Bi₇Ta₃O₁₈ [C2/m, no. 12] | DD-r²SCANH with spin-orbit coupling | calculated band-gap energy: 3.66 eV
C8H16N2O8S2 [P-1] | r²SCAN+rVV10 shifted to the HSE06 gap | refractive index n (λ → ∞): 1.67 | high-frequency dielectric constant ε_∞: 2.78 | index of refraction n for 589 nm light: 1.69 | birefringence in the long-wavelength limit: 0.059 | Δn at 589 nm: 0.060 | Abbe's number: 51
Bi14Mo5O36 [C2], electrons | r²SCAN+SOC (remark: The electrons are so heavy that they may hop rather than move in bands, which the calculation assumes) | thermopower at 600 K for a doping level of 1e+18 cm⁻³: -712 μV/K | thermopower at 600 K for a doping level of 1e+19 cm⁻³: -513 μV/K | thermopower at 600 K for a doping level of 1e+20 cm⁻³: -316 μV/K | thermopower at 600 K for a doping level of 1e+21 cm⁻³: -120 μV/K
Ti₂MoGe [P4/mmm, no. 123] | r2SCAN meta-GGA | g(E_F): 0.41 per eV per atom